1. SrLuAgSe$_{3}$ (Cmcm): DFT (r2SCAN) (remark: without LO-TO splitting) highest optical phonon frequency at Γ 188 cm-1